{"formula": "YTe", "sg": "P-6m2", "xc": "GGA-PBEsol", "S_298.15 [J/(mol K)]": 82.70}